Simulation summary

At the r2SCAN+rVV10 level, Pnnm Zr2Se(010) on P-3m1 MgI2(0001) shows a shortest interfacial contact distance of 3.13 Å. According to r2SCAN+rVV10, fcc Cu (111)/rhombohedral Sb2Te3 (0001) has a shortest interfacial contact distance of 2.68 Å and an interfacial dipole shift of 0.74 eV. According to r2SCAN+rVV10, hexagonal Cd (0001)/monoclinic HfSe3 (001) has a shortest interfacial contact distance of 2.86 Å and an interfacial dipole shift of -1.39 eV. At the r2SCAN+rVV10 level, face-centered cubic Al (100)/cubic MgSe2 (100) shows a shortest interfacial contact distance of 2.43 Å and an interfacial dipole shift of -0.94 eV. At the r2SCAN+rVV10 level, tetragonal MnIr (110)/trigonal Nd2O2S (0001) shows a shortest interfacial contact distance of 1.98 Å and an interfacial dipole shift of 1.66 eV. According to r2SCAN+rVV10, hexagonal Pt2Si3 (10-10)/orthorhombic CdP2 (100) has a shortest interfacial contact distance of 2.29 Å and an interfacial dipole shift of 1.13 eV. At the r2SCAN+rVV10 level, Pm-3m Sc3InN(111) on R3m MoS2(0001) shows a shortest interfacial contact distance of 2.50 Å and an interfacial dipole shift of -0.839 eV. According to r2SCAN+rVV10, CaF2-type NiSi2 (110)/tetragonal WO3 (001) has a shortest interfacial contact distance of 1.62 Å and an interfacial dipole shift of -1.21 eV. At the r2SCAN+rVV10 level, R-3m Sr2NBr(10-14) on P3221 SiO2(10-10) shows a shortest interfacial contact distance of 1.57 Å. At the r2SCAN+rVV10 level, 3C-Ag (111)/cubic Mg2Si (111) shows a shortest interfacial contact distance of 2.58 Å and an interfacial dipole shift of 1.45 eV. According to r2SCAN+rVV10, cubic KCl (100)/cubic Si (100) has a shortest interfacial contact distance of 2.27 Å and an interfacial dipole shift of -1.72 eV. At the r2SCAN+rVV10 level, body-centered cubic Ta (110)/hexagonal SrCuAs (11-20) shows a shortest interfacial contact distance of 2.52 Å and an interfacial dipole shift of 1.82 eV. At the r2SCAN+rVV10 level, cubic TaN (100)/zircon-type HfSiO4 (110) shows a shortest interfacial contact distance of 2.12 Å and an interfacial dipole shift of -0.47 eV. At the r2SCAN+rVV10 level, cubic NaCl (100)/cubic Cu3TaS4 (100) shows a shortest interfacial contact distance of 2.40 Å.